Calculated properties

Calculations on Ge2WO5 (space group P2_1/c) with r²SCAN yield a conventional cell volume (32 atoms) of 409.3 Å³ and a volume per atom of 12.79 Å³. Calculations on α-calcium tetraborate with BLYP yield a volume of the conventional unit cell (96 atoms) of 1016 Å³. Calculations on the tungsten molybdenum selenide WMo3Se8 (space group P-6m2) with rev-vdW-DF2 yield a volume of the conventional unit cell of 246.3 Å³ and a number of formula units Z of 1. With r2SCAN+rVV10, we obtain for the yttrium platinum telluride Y2Pt2Te5 (space group P2_1/m) a unit cell volume of 2152 Å³, a number of formula units Z of 8 and a volume per atom of 29.89 Å³. Calculations on the yttrium cobalt hydride YCoH6 (space group R-3m) with rVV10 yield a cell volume V (hexagonal axes, 24 atoms) of 180.8 Å³ and a volume per atom of 7.535 Å³. With r²SCAN, we obtain for the praseodymium zinc tungsten nitride PrZn3WN5 (space group P2_1) a unit cell volume (Z = 2) of 299.8 Å³ and a volume per atom of 14.99 Å³. With PBE, we obtain for BaTiF6 (space group P2/m) a unit cell volume of 126.4 Å³, a number of formula units Z of 1 and a volume per atom of 15.80 Å³. With GFN1-xTB (tight binding), we obtain for GeSi9 (space group R3m) a volume of the unit cell (hexagonal axes) of 665.5 Å³, a number of formula units Z of 3 and a volume per atom of 22.18 Å³. With r²SCAN, we obtain for the Mo-Rh compound Mo2Rh3 (space group P-3m1) a cell volume V (10 atoms) of 146.5 Å³. Calculations on the barium cadmium oxide BaCd3O4 (space group Cmmm) with vdW-DF2 yield a cell volume V (Z = 2) of 265.1 Å³ and a volume per atom of 16.57 Å³. Calculations on In3PAs2 (space group Pmm2) with r2SCAN+D3(BJ) yield a cell volume V of 325.9 Å³ and a number of formula units Z of 2. Calculations on AlSc3Se4Te2 (space group C2) with MACE-MPA-0 (machine-learned potential) yield a unit-cell volume of 535.6 Å³ and a number of formula units Z of 2. With LDA, we obtain for the titanium niobium silicide TiNbSi2 (space group P4/mmm) a volume of the conventional unit cell of 63.93 Å³, a number of atoms in the cell of 4 and a volume per atom of 15.98 Å³. With r²SCAN, we obtain for the Ti-Rh-Pt-Pd compound TiRhPtPd (space group P-1) a conventional cell volume of 58.16 Å³ and a number of atoms in the cell of 4. With PBEsol, we obtain for the Eu-Ag-Hg compound EuAg3Hg2 (space group Cmmm) a volume of the unit cell (Z = 2) of 262.6 Å³. Calculations on Al5As3O3 (space group Pmm2) with SOGGA yield a conventional cell volume (11 atoms) of 210.0 Å³. Calculations on the Y-Ni-Pt compound YNi4Pt (space group Cmmm) with r²SCAN yield a volume of the unit cell of 169.8 Å³ and a number of atoms in the cell of 12. Calculations on the lithium indium neptunium chloride LiInNpCl6 (space group P-31c) with r2SCAN+rVV10 yield a volume of the conventional unit cell of 521.1 Å³, a number of atoms in the cell of 18 and a volume per atom of 28.95 Å³. With r²SCAN, we obtain for the barium beryllium titanium oxide BaBe2TiO5 (space group R3m) a volume of the unit cell (hexagonal axes, 54 atoms) of 580.0 Å³. With r²SCAN, we obtain for the Mn-Co compound Mn2Co3 (space group I4/mmm) a unit cell volume of 117.7 Å³ and a number of atoms in the cell of 10. Calculations on the sodium barium arsenide Na4BaAs2 (space group R-3m) with SG4 yield a unit cell volume (hexagonal axes, 21 atoms) of 557.9 Å³. Calculations on AlZnSbTe (space group R3m) with r2SCAN+rVV10 yield a cell volume V (hexagonal axes) of 344.2 Å³ and a number of formula units Z of 3. Calculations on the calcium lanthanum telluride CaLa2Te4 (space group I-42d) with r²SCAN yield a volume of the unit cell (28 atoms) of 914.2 Å³. With r²SCAN, we obtain for Zn3SeTe2 (space group C222) a unit-cell volume of 289.5 Å³ and a number of atoms in the cell of 12.